First-principles data

Formula	Space group	Method	Remark	Result
RuSrGe3	I4mm	r²SCAN	-	energy above the convex hull 63 meV atom⁻¹; E_coh 4.37 eV per atom; density of states at the Fermi level 0.53 per eV per atom; unenhanced Sommerfeld coefficient γ 6.30 mJ/(mol K²); ρ_calc 6.66 g/cm3
Al9Fe3Si	P63/mmc	r²SCAN	-	energy above the convex hull 0.0 meV atom⁻¹; E_coh 4.15 eV per atom; density of states at the Fermi level 0.41 per eV per atom; unenhanced Sommerfeld coefficient γ 12.5 mJ/(mol K²); ρ_calc 4.07 g/cm3
Al8AgCa3	R3m	r²SCAN	-	energy above the convex hull 108 meV atom⁻¹; E_coh 3.36 eV per atom; density of states at the Fermi level 0.47 per eV per atom; unenhanced Sommerfeld coefficient γ 13.3 mJ/(mol K²); ρ_calc 3.00 g/cm3
IrSc2	Pnma	r²SCAN	-	energy above the convex hull 25 meV atom⁻¹; E_coh 5.89 eV per atom; density of states at the Fermi level 1.24 per eV per atom; unenhanced Sommerfeld coefficient γ 8.79 mJ/(mol K²); ρ_calc 7.83 g/cm3; formation energy E_f calculated with spin–orbit coupling (SOC) -0.827 eV per atom
Ga8Ir3Dy3	Immm	r²SCAN	4f levels left out	energy above the convex hull 57 meV atom⁻¹; density of states at the Fermi level 0.43 per eV per atom; unenhanced Sommerfeld coefficient γ 14.3 mJ/(mol K²); ρ_calc 10.79 g/cm3; formation energy E_f calculated with spin–orbit coupling (SOC) -0.749 eV per atom
ZrHfB4	Immm	r²SCAN	-	energy above the convex hull 1 meV atom⁻¹; E_coh 7.20 eV per atom; density of states at the Fermi level 0.09 per eV per atom; unenhanced Sommerfeld coefficient γ 1.32 mJ/(mol K²); ρ_calc 8.59 g/cm3; formation energy E_f calculated with spin–orbit coupling (SOC) -1.065 eV per atom
NbTa4N5	P-6m2	PBEsol+DMFT	-	γel 0.63 mJ/(mol K²)
LaY2GaO6	Cmc21	PET-MAD, harmonic, on a structure that the potential relaxed and DFT didn't	-	first phononic band gap edge ratio from a machine-learned interatomic potential (upper/lower, 1 when there is no gap) 1; zero-point energy from a machine-learned potential 58.3 meV atom⁻¹; vibrational entropy at 298 K by a learned potential 216 J/(mol K)